Calculated properties

## ZrPt9Ga2 (P4/mmm, #123)
r²SCAN results
average Zr Bader charge: 1.96 e
average Pt Bader charge: -0.43 e
average Ga Bader charge: 0.97 e